DFT results

compound, space group, method, mean atomic volume [Å3/atom]
GaIn2N3, P-3m1, PET-OMat-S+D3(BJ) (machine-learned potential), 11.7
Sc2S3, R-3, r2SCAN+rVV10, 21.5